DFT results

Calculations on In2Y4CN (P-3m1, no. 164) with r²SCAN yield a mean net atomic charge of Y from Bader analysis of 1.69 e, a mean net atomic charge of In from Bader analysis of -1.21 e, a mean net atomic charge of C from Bader analysis of -2.29 e and a mean net atomic charge of N from Bader analysis of -2.06 e. Calculations on VScLiF6 (P42nm, no. 102) with r²SCAN+U yield a mean net atomic charge of Li from Bader analysis of 0.93 e, a mean net atomic charge of Sc from Bader analysis of 2.25 e, a mean net atomic charge of V from Bader analysis of 1.64 e and a mean net atomic charge of F from Bader analysis of -0.80 e.